Within r2SCAN+rVV10, an indium-for-silicon substitution (4-fold site) in Co₃Si₇ in Im-3m (1 in 28) (remark: doubtful) is found to have a substitutional energy of 0.76 eV.

An indium-for-bismuth substitution (11-fold site) in a sheet of BiCu (1 in 16) was studied in r2SCAN, where its substitutional energy equals 0.03 eV.

Mg substituting for Pt in Pt2B in P63/mmc (1 in 16) was studied in optB88-vdW (remark: doubtful: it includes the strain energy of another functional's geometry), where its substitutional energy equals -1.39 eV.

A cadmium-for-aluminum substitution in AlBrS in C2/m (1 in 12) was studied in SCAN+rVV10 (remark: doubtful: it includes the strain energy of another functional's geometry), where its substitutional energy equals 2.97 eV.

A gallium-for-cadmium substitution in CdH₂O₂ in Cm (1 in 6) was studied in r2SCAN+D3(BJ)-ATM (remark: doubtful: it includes the strain energy of another functional's geometry), where its substitutional energy equals -0.10 eV.

Ga substituting for Ge (site 3 of 3) in K2Cu3Ge5O14 in P-1 (1 in 5) was studied in MS0 (remark: doubtful: it includes the strain energy of another functional's geometry), where its substitutional energy equals 0.61 eV.

A manganese-for-magnesium substitution in Mg₂PdZn₅ in I4/mmm (1 in 8) was studied in r2SCAN, where its substitutional energy equals -0.02 eV.

Within LDA, a chlorine-for-sulfur substitution in S₃Ti₂ in R-3 (1 in 18) (remark: doubtful: it includes the strain energy of another functional's geometry) is found to have a substitutional energy of -0.04 eV.

Within OFR2, As substituting for P in Pa3P4 in I-43d (1 in 16) (remark: doubtful: it includes the strain energy of another functional's geometry) is found to have a substitutional energy of 0.38 eV.

Ru substituting for Ga in chalcopyrite CuGaSe2 in I-42d (1 in 8) was studied in SevenNet-l3i5+D3(BJ) (machine-learned potential), where its substitutional energy equals 2.07 eV.

Rb substituting for K (next to 7 K and 4 P) in K5AuP2 in P63/mmc (1 in 30) was studied in WC (remark: doubtful: it includes the strain energy of another functional's geometry), where its substitutional energy equals 0.03 eV.

Within PBEsol, Zn substituting for Sn in HfPd9Sn2 in P4/mmm (1 in 4) is found to have a substitutional energy of 0.81 eV.

Within r2SCAN+rVV10, a gold-for-silicon substitution in beta-SiZr in Cmcm (1 in 12) is found to have a substitutional energy of 0.91 eV.

A fluorine-for-oxygen substitution (site 4 of 8) in Ca₃LaO₁₂Ti₄ in Pm (1 in 24) was studied in SevenNet-l3i5 (machine-learned potential), where its substitutional energy equals 0.13 eV.

A platinum-for-lithium substitution in Ba₂Li₂S₅Zr in C2/m (1 in 6) was studied in HSE06 (remark: doubtful: it includes the strain energy of another functional's geometry), where its substitutional energy equals 2.92 eV.

A phosphorus-for-tellurium substitution (site 2 of 5) in Ge₇Se₃SnTe₅ in Pm (1 in 10) was studied in SevenNet-l3i5 (machine-learned potential), where its substitutional energy equals 0.46 eV.

Within BLYP, an iridium-for-gold substitution in A15 AuTa₃ (1 in 8) (remark: doubtful: it includes the strain energy of another functional's geometry) is found to have a substitutional energy of -2.05 eV.

A platinum-for-germanium substitution in Ge₂Hf₃ in P4/mbm (1 in 12) was studied in HSE06, where its substitutional energy equals 0.05 eV.

A zirconium-for-scandium substitution in Sc₂Si₃ in Fdd2 (1 in 12) was studied in PBEsol, where its substitutional energy equals -0.16 eV.

Within PBEsol, a tin-for-tantalum substitution in Al₂TaZn in P4/mmm (1 in 8) is found to have a substitutional energy of 2.05 eV.

A mercury-for-aluminum substitution (site 6 of 6) in Al₆Ga₂N₇P in P3m1 (1 in 18) was studied in HSE06 (remark: doubtful: it includes the strain energy of another functional's geometry), where its substitutional energy equals 4.30 eV.

Within PET-OMat-S (machine-learned potential), W substituting for Nb in VNb2TaC4 in P4/mmm (1 in 8) is found to have a substitutional energy of 1.21 eV.

Within SevenNet-0 (machine-learned potential), a bismuth-for-tin substitution in Pb₃S₄Sn in Pm (1 in 4) (remark: doubtful: it includes the strain energy of another functional's geometry) is found to have a substitutional energy of 0.31 eV.

A tin-for-bismuth substitution (site 3 of 3) in Bi₃Sb₂ScTe₉ in P3m1 (1 in 9) was studied in r2SCAN+rVV10, where its substitutional energy equals 0.13 eV.

A cadmium-for-calcium substitution in CaGe₂PtSi in I4mm (1 in 5) was studied in r2SCAN, where its substitutional energy equals 3.32 eV.

Within r2SCAN, an antimony-for-silicon substitution (5-fold site) in Al₄Ba₂GeSi₃ in C222 (1 in 9) is found to have a substitutional energy of -0.14 eV.

An indium-for-tantalum substitution in B-O₅Ta₂ (1 in 8) was studied in HSE06, where its substitutional energy equals 9.38 eV.

Within PET-OMat-S (machine-learned potential), Rh substituting for Co in ScMnCo2C in P2/m (1 in 12) is found to have a substitutional energy of -0.26 eV.

A sulfur-for-arsenic substitution (site 2 of 2) in As₂Ga₇PSb₄ in Cm (1 in 6) was studied in r2SCAN+SOC (remark: doubtful: it includes the strain energy of another functional's geometry), where its substitutional energy equals 0.24 eV.

Within rev-vdW-DF2, a calcium-for-strontium substitution in BaGeRhSr in R3m (1 in 7) (remark: doubtful: it includes the strain energy of another functional's geometry) is found to have a substitutional energy of -0.02 eV.

Within PET-OMat-S (machine-learned potential), a sulfur-for-chlorine substitution in Br₂Cl₄GeRb₂ in I4/mmm (1 in 16) is found to have a substitutional energy of 2.20 eV.

Within LDA, a copper-for-nickel substitution in Al₇Ni in Fm-3m (1 in 4) is found to have a substitutional energy of 0.50 eV.